{"formula": "CsCuCd2Se3 (cesium copper cadmium selenide)", "sg": "Ama2", "xc": "G₀W₀@r2SCAN, before the exciton", "calculated fundamental gap from G0W0 without electron–hole interaction [eV]": 0.35}
{"formula": "Al3AsP2", "sg": "Cmc21", "xc": "G₀W₀@r2SCAN, before the exciton", "calculated fundamental gap from G0W0 without electron–hole interaction [eV]": 2.94}
{"formula": "Cs3Si5H", "sg": "P6_3/mmc", "xc": "G₀W₀@r2SCAN, before the exciton", "calculated fundamental gap from G0W0 without electron–hole interaction [eV]": 2.93}